Calculated properties

[HSE] GeO6SrTe [P312, no. 149]: electronic permittivity = 3.12, refractive index = 1.77, birefringence = 0.149, reflectance below the gap = 0.077, electronic polarisability = 12.0 Å³ per formula unit
[HSE] AgCrHfS4 [Imma, no. 74]: electronic permittivity = 7.62, refractive index = 2.76, birefringence = 0.036, reflectance below the gap = 0.219, electronic polarisability = 23.4 Å³ per formula unit
[r²SCAN] Ba3O12Sc2SrTa2 [P42/mcm, no. 132]: electronic permittivity = 4.49, lowest optical vibration at Γ = 54 cm⁻¹, highest vibration at Γ, with the longitudinal shift = 830 cm⁻¹, mean frequency of the polar vibrations = 126 cm⁻¹, least principal static permittivity = 44.3
[r2SCAN and r2SCAN+rVV10] AlInP2S8 [P222, no. 16]: electronic permittivity = 3.89, ionic permittivity = 1.42, refractive index = 1.97, birefringence = 0.117, reflectance below the gap = 0.107, electronic polarisability = 38.0 Å³ per formula unit
[HSE] catamarcaite (Cu6GeS8W): electronic permittivity = 6.21, refractive index = 2.49, birefringence = 0.014, reflectance below the gap = 0.183, electronic polarisability = 45.8 Å³ per formula unit
[HSE] indium vanadate [C2/m, no. 12]: electronic permittivity = 4.62, refractive index = 2.15, birefringence = 0.376, reflectance below the gap = 0.133, electronic polarisability = 10.3 Å³ per formula unit
[r2SCAN and HSE06] TlBa2YCu2O7 [P4/mmm] (remark: has imaginary modes): electronic permittivity = 4.95, refractive index = 2.23, birefringence = 0.098, reflectance below the gap = 0.144, electronic polarisability = 25.2 Å³ per formula unit, highest polar longitudinal frequency = 656 cm-1
[HSE] C4Co3O12Sr [R3, no. 146]: electronic permittivity = 3.01, refractive index = 1.74, birefringence = 0.195, reflectance below the gap = 0.072, electronic polarisability = 20.4 Å³ per formula unit
[r2SCAN and r2SCAN+rVV10] BaSSeSn [P63mc, no. 186]: electronic permittivity = 8.41, ionic permittivity = 12.0, refractive index = 2.90, birefringence = 0.373, reflectance below the gap = 0.237, electronic polarisability = 22.5 Å³ per formula unit
[r2SCAN shifted to the HSE06 gap + SOC] AuBr2CsF [I4/mmm, no. 139]: electronic permittivity = 39.0, birefringence at long wavelengths = 5.730, birefringence at 589 nm = 1.267, onset of direct absorption at 1 per μm = 0.39 eV, calculated onset above band gap = 0.01 eV
[r2SCAN+U and HSE06] BaMn3O12P3 [Imma, no. 74]: electronic permittivity = 3.27, ionic permittivity = 5.84, refractive index = 1.81, birefringence = 0.188, reflectance below the gap = 0.083, electronic polarisability = 25.2 Å³ per formula unit
[r2SCAN and r2SCAN+rVV10] AlBa2SbSe5 [Cmc21, no. 36]: electronic permittivity = 7.06, ionic permittivity = 69.9, refractive index = 2.66, birefringence = 0.321, reflectance below the gap = 0.205, electronic polarisability = 41.9 Å³ per formula unit
[r²SCAN] BaLa2N4Ti [Cmcm, no. 63] (remark: has imaginary modes): electronic permittivity = 7.25, refractive index = 2.69, birefringence = 0.096, reflectance below the gap = 0.210, electronic polarisability = 23.6 Å³ per formula unit, highest polar longitudinal frequency = 789 cm-1
[r²SCAN] H6Li4Os [R-3c, no. 167]: electronic permittivity = 3.93, ionic permittivity = 7.29, refractive index = 1.98, birefringence = 0.022, reflectance below the gap = 0.108, electronic polarisability = 11.5 Å³ per formula unit
[r2SCAN+U+rVV10 and HSE06] FeBr2 [C2/m]: electronic permittivity = 3.93, ionic permittivity = 2.98, refractive index = 1.98, birefringence = 0.225, reflectance below the gap = 0.108, electronic polarisability = 9.02 Å³ per formula unit
[r²SCAN] Bi2CaHfO6 [R3, no. 146]: electronic permittivity = 5.02, ionic permittivity = 27.3, refractive index = 2.24, birefringence = 0.057, reflectance below the gap = 0.146, electronic polarisability = 20.5 Å³ per formula unit
[r2SCAN and r2SCAN+rVV10] Ba2S4Sn [Ama2, no. 40]: electronic permittivity = 4.71, ionic permittivity = 5.77, refractive index = 2.17, birefringence = 0.086, reflectance below the gap = 0.136, electronic polarisability = 27.7 Å³ per formula unit
[HSE] BaCu2GeS3Se [P1, no. 1]: electronic permittivity = 5.56, refractive index = 2.36, birefringence = 0.168, reflectance below the gap = 0.163, electronic polarisability = 27.4 Å³ per formula unit
[r2SCAN0] SrAl4O7 [C2/c]: electronic permittivity = 2.52, lowest optical vibration at Γ = 103 cm⁻¹, highest vibration at Γ, with the longitudinal shift = 1043 cm⁻¹
[r²SCAN] YAl3C3 [P63/mmc]: electronic permittivity = 10.1, refractive index = 3.18, birefringence = 0.136, reflectance below the gap = 0.273, electronic polarisability = 15.7 Å³ per formula unit, highest polar longitudinal frequency = 854 cm-1
[HSE] strontium copper tungstate [I4/m, no. 87]: electronic permittivity = 4.41, refractive index = 2.10, birefringence = 0.109, reflectance below the gap = 0.126, electronic polarisability = 15.8 Å³ per formula unit
[HSE] CdCl6Rb4 [R-3c, no. 167]: electronic permittivity = 2.52, refractive index = 1.59, birefringence = 0.006, reflectance below the gap = 0.052, electronic polarisability = 27.3 Å³ per formula unit [experiment: refractive index 1.58 (at 589 nm)]
[r2SCANh] O6PoTi2 [Pbcn, no. 60]: electronic permittivity = 6.56, lowest optical vibration at Γ = 40 cm⁻¹, highest vibration at Γ, with the longitudinal shift = 868 cm⁻¹
[r²SCAN] CaBiO(CO3)F [Pcca] (remark: has imaginary modes): electronic permittivity = 3.77, refractive index = 1.94, birefringence = 0.149, reflectance below the gap = 0.102, electronic polarisability = 11.2 Å³ per formula unit, highest polar longitudinal frequency = 1539 cm-1
[r2SCAN and r2SCAN+rVV10] Ba2S4Ti [Pnma, no. 62]: electronic permittivity = 5.28, ionic permittivity = 9.81, refractive index = 2.30, birefringence = 0.104, reflectance below the gap = 0.155, electronic polarisability = 26.8 Å³ per formula unit
[HSE] Ba3S6Sc2 [I4/mmm, no. 139]: electronic permittivity = 5.01, refractive index = 2.24, birefringence = 0.126, reflectance below the gap = 0.146, electronic polarisability = 41.1 Å³ per formula unit
[r2SCAN and r2SCAN+rVV10] antifluorite rubidium sulphide [Fm-3m, no. 225]: electronic permittivity = 3.00, ionic permittivity = 2.64, refractive index = 1.73, birefringence = 0.000, reflectance below the gap = 0.072, electronic polarisability = 10.9 Å³ per formula unit
[HSE] O25P6Sr10 [P3, no. 143]: electronic permittivity = 2.70, refractive index = 1.64, birefringence = 0.001, reflectance below the gap = 0.059, electronic polarisability = 51.5 Å³ per formula unit
[HSE] CdCuO4V [Cmcm, no. 63]: electronic permittivity = 4.77, refractive index = 2.18, birefringence = 0.278, reflectance below the gap = 0.138, electronic polarisability = 11.6 Å³ per formula unit
[HSE] Cl5PrRb2 [Pnma, no. 62]: electronic permittivity = 2.78, refractive index = 1.67, birefringence = 0.030, reflectance below the gap = 0.062, electronic polarisability = 20.8 Å³ per formula unit
[r2SCAN and r2SCAN+rVV10] AsBaCaMgP [Cmc21, no. 36]: electronic permittivity = 7.78, ionic permittivity = 8.36, refractive index = 2.79, birefringence = 0.018, reflectance below the gap = 0.223, electronic polarisability = 22.5 Å³ per formula unit
[HSE] Sr2Ca2P2O [I4/mmm]: electronic permittivity = 6.12, refractive index = 2.47, birefringence = 0.068, reflectance below the gap = 0.180, electronic polarisability = 24.8 Å³ per formula unit